DFT results

orthorhombic ZnSiN2 by DFT (r2SCAN) -> mean atomic volume Vat (T = 300 K) 10.37 Å³ per atom, crystal density (300 K) 4.86 g/cc, static bulk modulus B0 214 GPa, K(T = 0 K) 208 GPa, K(T = 300 K) 207 GPa, Cp at room temperature 63.6 J/(mol K)
SnNi3Ge2 [No. 191] by PBEsol+DMFT -> γel 10.188 mJ/(mol K²)
Fe2Ni6Au [No. 12] by DFT (r2SCAN) -> E above hull 93 meV/atom, cohesive energy Ec 4.54 eV/atom, DOS at the Fermi level 0.75 per eV per atom, bare electronic specific heat coefficient γ 15.84 mJ/(mol K²), D_calc 10.48 g/cc, SOC-corrected formation energy -0.031 eV/atom
Co3Zn [No. 123] by PBEsol+DMFT -> γel 63.32 mJ/(mol K²)
amorphous W0.4Ni0.3P0.2B0.1 by DFT (r2SCAN) (remark: a learned potential made the glass) -> DOS at the Fermi level 0.52 per eV per atom, unrenormalised electronic heat capacity coefficient 1.4 ×10⁻⁴ k_B/K per atom
zinc-blende InBi by DFT (r2SCAN) -> isotropically averaged linear thermal expansion coefficient (TEC) at room temperature 4.424 10⁻⁶/K, mode-averaged Grüneisen parameter at room temperature 0.457, isobaric heat capacity at room temperature 49.04 J/(mol K), standard entropy at 298.15 K 100.90 J/(mol K); vs experimental value: InBi (B10 tetragonal, P4/nmm): linear thermal expansion coefficient = -85 10⁻⁶/K (along c, 298 K), Grüneisen parameter = 0.6 (298 K, approximate value)
CaHfO3 [R-3] by DFT (r2SCAN) -> isochoric heat capacity CV at T = 50 K 14.0 J/(mol K), isochoric heat capacity CV at T = 100 K 39.5 J/(mol K), isochoric heat capacity CV at T = 200 K 78.5 J/(mol K), isochoric heat capacity CV at T = 298 K 98.0 J/(mol K), isochoric heat capacity CV at T = 600 K 117.0 J/(mol K), isochoric heat capacity CV at T = 1000 K 121.5 J/(mol K)
BaGe6 [No. 63] by DFT (r2SCAN) -> E above hull 91 meV/atom, cohesive energy Ec 3.80 eV/atom, DOS at the Fermi level 0.31 per eV per atom, bare electronic specific heat coefficient γ 5.18 mJ/(mol K²), D_calc 5.89 g/cc
YNi4Ga [No. 65] by DFT (r2SCAN) -> E above hull 0.0 meV/atom, cohesive energy Ec 4.73 eV/atom, DOS at the Fermi level 0.47 per eV per atom, bare electronic specific heat coefficient γ 6.72 mJ/(mol K²), D_calc 7.90 g/cc
Na5GeP3 [No. 14] by DFT (r2SCAN) -> phonon entropy at 50 K 27.0 J/(mol K), phonon entropy at 100 K 93.6 J/(mol K), phonon entropy at 200 K 209.7 J/(mol K), phonon entropy at 298 K 290.7 J/(mol K), phonon entropy at 600 K 441.9 J/(mol K), phonon entropy at 1000 K 555.3 J/(mol K)
amorphous Cu11Ni76Si13 by DFT (r2SCAN) (remark: a learned potential made the glass; some cells are partly ordered) -> S_vib at room temperature 3.48 k_B per atom, vibrational zero-point energy 39.1 meV/atom
Hf2PSe [R3m] by DFT (r2SCAN) -> E above hull 107 meV/atom, cohesive energy Ec 5.95 eV/atom, DOS at the Fermi level 0.56 per eV per atom, bare electronic specific heat coefficient γ 5.24 mJ/(mol K²), D_calc 10.28 g/cc, SOC-corrected formation energy -1.282 eV/atom
LaCuGaGe2 [No. 119] by DFT (r2SCAN) -> E above hull 99 meV/atom, cohesive energy Ec 4.16 eV/atom, DOS at the Fermi level 0.42 per eV per atom, bare electronic specific heat coefficient γ 4.95 mJ/(mol K²), D_calc 7.12 g/cc
Ti3IrTe8 [R-3m] by r2SCAN+rVV10 -> E above hull 62 meV/atom, cohesive energy Ec 4.18 eV/atom, DOS at the Fermi level 0.37 per eV per atom, bare electronic specific heat coefficient γ 10.3 mJ/(mol K²), D_calc 6.82 g/cc, SOC-corrected formation energy -0.640 eV/atom
V6CrGa [Amm2] by DFT (r2SCAN) -> E above hull 69 meV/atom, cohesive energy Ec 4.37 eV/atom, DOS at the Fermi level 1.10 per eV per atom, bare electronic specific heat coefficient γ 20.80 mJ/(mol K²), D_calc 6.74 g/cc
Sc3Pd12Zn [P4/mmm] by DFT (r2SCAN) -> E above hull 17 meV/atom, cohesive energy Ec 4.65 eV/atom, DOS at the Fermi level 0.71 per eV per atom, bare electronic specific heat coefficient γ 26.9 mJ/(mol K²), D_calc 9.95 g/cc